| Crystal | Space group | Functional | Result |
|---|---|---|---|
| CsLiWO4 | I-4, No. 82 | vdW-DF3-opt2 | cell volume V (Z = 2) 283.3 Å³ |
| Na2MnN2 | P-3m1 | PBEsol | cell volume V (Z = 1) 66.91 Å³ |
| Ga2BiSb | P-4m2 | r2SCAN | cell volume V (4 atoms) 121.7 Å³; volume per atom 30.42 Å³ |
| Cs2Ba3I8 | C2 | r2SCAN+rVV10 | cell volume V 1295 Å³; number of atoms in the cell 26 |
| CaZnSi2N4 | I-4, No. 82 | SevenNet-0 (machine-learned potential) | cell volume V (Z = 2) 185.0 Å³ |
| TaWC | C2/m, No. 12 | PBE | cell volume V (Z = 4) 159.2 Å³; volume per atom 13.27 Å³ |
| LiGe10MoTe8Se4 | P3m1, No. 156 | r2SCAN+rVV10 | cell volume V (Z = 1) 608.2 Å³ |
| Hf5TaFe6 | Cmmm, No. 65 | r2SCAN | cell volume V 365.5 Å³; number of atoms in the cell 24 |
| AlN | Fm-3m | PET-MAD-S 1.6 (machine-learned potential) | cell volume V 65.88 Å³; number of atoms in the cell 8; volume per atom 8.234 Å³ |
| Ga2Al3SiSb4 | C2, No. 5 | r2SCAN | cell volume V (20 atoms) 555.2 Å³; volume per atom 27.76 Å³ |
| ZrCo5 | P6/mmm | r2SCAN | cell volume V 77.46 Å³; number of formula units Z 1 |
| ZrCl3 | Immm, No. 71 | r2SCAN+rVV10 | cell volume V 194.2 Å³; number of formula units Z 2 |